DFT results

DFT (r2SCAN) predicts that Ac₂In₄IrTl₄ (P4/mmm) has a heat of formation of -0.4 eV atom⁻¹.